Simulation summary

Al2GeO5 in Pnma was studied in PBEsol, where its conventional cell volume (Z = 4) equals 352.4 Å³.
Within MACE-MPA-0 (machine-learned potential), As4Mg4RbSc in P2/m is found to have a cell volume V (Z = 1) of 241.6 Å³.